With r2SCAN meta-GGA, we obtain for the niobium tantalum carbide NbTa₃C₂ (space group C2/m) (-1.5% equibiaxial strain in (001)) a longest Nb bond length in the first coordination shell of 2.202 Å and a perpendicular strain ε⊥ along the (001) normal of 1.110 %.